Calculated properties

tetragonal Rh2TiSn [I4/mmm], (111) face / r²SCAN / surface energy: 1.78 J m⁻²
tetragonal La8NiRh5 [I-4], (100) face, NM calculation / r²SCAN (remark: perhaps lowered by a distortion) / surface energy: 0.89 J m⁻²
orthorhombic Y3Co [Pnma], (100) face, terminated by 2 Y, with Co beneath / r²SCAN / surface energy: 1.14 J m⁻²
trigonal CsK2At3 [P-3m1], (10-10) face, 13.5 Å slab / DFT-LDA (remark: doubtful: it includes the strain energy of another functional's geometry) / surface energy: 0.27 J m⁻²
orthorhombic Sr3Ag4Sb4 [Immm], (100) face, Sr3Ag4Sb4-terminated, with Sr3Ag4Sb4 beneath / r2SCAN+rVV10 / surface energy: 0.96 J m⁻²
monoclinic K2Ge2SiO7 [P2_1], (101) face / r²SCAN / surface energy: 0.71 J m⁻²
cubic TiMnIrSn [F-43m], (110) face, 4.4 Å slab / PBEsol+SOC (remark: doubtful: it includes the strain energy of another functional's geometry) / surface energy: 1.70 J m⁻²
rhombohedral KTaN2 [R-3m], (0001) face / r2SCAN+rVV10 / surface energy: 0.99 J m⁻²
Ti6WAl5 [Cmmm], (010) surface, 12.3 Å film / r²SCAN / surface energy: 1.87 J m⁻²
orthorhombic Hf2Zr4AgHg [Pmmm], (012) face / r2SCAN+rVV10 / surface energy: 2.15 J m⁻²
cubic Li3AgTa2Nb2O12 [Pn-3], (310) face / r²SCAN (remark: perhaps lowered by a distortion) / surface energy: 1.34 J m⁻²
tetragonal BaMgBiH [P4/nmm], (103) face / r²SCAN (remark: may be polar) / surface energy: 0.60 J m⁻²
tetragonal TiMo8 [I4/mmm], (100) face, 9.4 Å slab / EAM (force field) / surface energy: 2.54 J m⁻²
orthorhombic Na2SiOS2 [Cmc2_1], (110) face / r2SCAN+rVV10 / surface energy: 0.37 J m⁻²
PbSnNb2S4 [P-3m1], (0001) surface / r2SCAN+rVV10 / surface energy: 0.59 J m⁻²
hexagonal CaAuP [P6_3/mmc], (0001) face, terminated by half a layer of Ca, with AuP beneath / r²SCAN / surface energy: 1.02 J m⁻²